Crystal & Space group & Theory & Result \\
\hline
tetragonal cesium superoxide & - & PET-OMat (a learned potential that was trained on PBE), at its own relaxed structure and not DFT's & unit cell volume (Z = 2) 148.6 Å³ \\
Mg5Pd & P4/mmm & SCAN & cell volume 119.9 Å³; number of atoms in the cell 6 \\
La5Cr3Tc3O18 & Cm & DFT (r2SCAN) & unit cell volume 717.5 Å³; number of formula units Z 2; volume per atom 12.37 Å³ \\
Cs$_2$Ba$_{25}$Ti$_2$O$_{28}$ & No. 99 & r2SCAN+rVV10 & volume of the unit cell (Z = 1) 1361 Å³ \\
MgNb2N4 & P3 & DFT (r2SCAN) & unit-cell volume 1074 Å³; number of atoms in the cell 77 \\
W3CoB3 & Cmcm & DFT (r2SCAN) & volume of the conventional unit cell (Z = 4) 285.9 Å³; volume per atom 10.21 Å³ \\
TiSiO4 & I41md & DFT-PBE & cell volume V 224.4 Å³; number of atoms in the cell 24 \\
Li$_4$BaSe$_2$I$_2$ & No. 123 & MACE-MPA-0 (machine-learned potential) & unit cell volume 277.3 Å³; number of formula units Z 1 \\
Rb$_2$HgNpCl$_6$ & No. 148 & r2SCAN+rVV10 & cell volume (hexagonal axes, 30 atoms) 1005 Å³ \\
Ni$_2$HfGa & No. 225 & MACE-MPA-0 (a learned potential that was trained on PBE), at its own relaxed structure and not DFT's & unit cell volume (Z = 4) 224.0 Å³ \\
NiCdC$_6$N$_6$ & No. 225 & SG4 & volume of the conventional unit cell 1213 Å³; number of atoms in the cell 56; volume per atom 21.65 Å³ \\
ScHf3C2S2 & P3m1 & rev-vdW-DF2 & cell volume V (8 atoms) 117.8 Å³; volume per atom 14.73 Å³ \\